DFT results

1L-arsenene/1L-MoS2 by r2SCAN+rVV10 with HSE06 band edges (remark: this method failed a lab check: barrier for holes) => hole barrier from MoS2 into arsenene -0.522 eV
TiNBr on ZnPS3 by r2SCAN+rVV10 with HSE06 band edges (remark: this method failed a lab check: barrier for holes) => hole barrier from ZnPS3 into TiNBr 0.196 eV
1L-InSe/1L-PbBi2Te4 by r2SCAN+rVV10 with HSE06 band edges (remark: this method failed a lab check: barrier for holes) => hole barrier from PbBi2Te4 into InSe 0.840 eV